First-principles data

ZnGeIn4O8 [No. 160] by LDA => unit cell volume (hexagonal axes) 543.0 Å³, number of formula units Z 3, volume per atom 12.93 Å³
ScTi2Ni3 [No. 123] by r2SCAN => unit cell volume 85.46 Å³, number of atoms in the cell 6
Ta3Nb3C4N2 [No. 6] by MACE-MPA-0 (machine-learned potential) => unit cell volume (12 atoms) 144.3 Å³, volume per atom 12.02 Å³
silver orthothiophosphate (Ag3PS4) [No. 31] by r2SCAN => unit cell volume 344.0 Å³, number of atoms in the cell 16
TiWInC [No. 187] by HSE06 => unit cell volume 115.7 Å³, number of formula units Z 2
SrPdTe [P-6m2] by r2SCAN => unit cell volume (Z = 3) 239.7 Å³
LaBi2O4I [No. 123] by HSE06+D3 => unit cell volume (8 atoms) 148.2 Å³
SnGeSi2O8 [I-4m2] by PBE => unit cell volume (24 atoms) 251.2 Å³
Cr2S3 [R-3] by PBEsol => unit cell volume (hexagonal axes, Z = 6) 471.8 Å³
cubic perovskite RbZnF3 [Pm-3m] by rSCAN => unit cell volume 68.61 Å³, number of formula units Z 1
In5Sb3As2 [No. 119] by r2SCAN+SOC => unit cell volume 649.8 Å³, number of formula units Z 2
NbB3 [R-3m] by r2SCAN+SOC => unit cell volume (hexagonal axes, Z = 6) 238.1 Å³, volume per atom 9.923 Å³
sodium lanthanum titanate (NaLaTi2O6) [No. 65] by PBE => unit cell volume 237.4 Å³, number of formula units Z 2
C54 TiGe2 [Fddd] by r2SCAN+rVV10 => unit cell volume (Z = 8) 376.3 Å³
InGaPAs [No. 25] by MACE-MPA-0 (machine-learned potential) => unit cell volume (4 atoms) 100.5 Å³
LiNbCo2H6 [No. 225] by r2SCAN => unit cell volume 270.8 Å³, number of formula units Z 4
La2IrSn8 [No. 123] by r2SCAN => unit cell volume (Z = 1) 283.8 Å³, volume per atom 25.80 Å³
wurtzite aluminium arsenide [No. 186] by revPBE => unit cell volume 96.97 Å³, number of atoms in the cell 4, volume per atom 24.24 Å³
ZrNb4AlN6 [P3m1] by PET-OMat-S (machine-learned potential) => unit cell volume (Z = 1) 129.9 Å³, volume per atom 10.82 Å³
Cu3Ag3Sn4Si6P12 [No. 160] by HSE06 => unit cell volume (hexagonal axes, 84 atoms) 1614 Å³
Cs8Zn3BeTi4O16 [No. 5] by r2SCAN => unit cell volume (64 atoms) 1178 Å³
Ni9O8Cl2 [No. 166] by r2SCAN => unit cell volume (hexagonal axes, 57 atoms) 599.1 Å³
Au2PbSb2 [Cmcm] by PBE => unit cell volume 641.4 Å³, number of atoms in the cell 20
Li7Ag5Se6 [No. 1] by r2SCAN => unit cell volume 349.7 Å³, number of formula units Z 1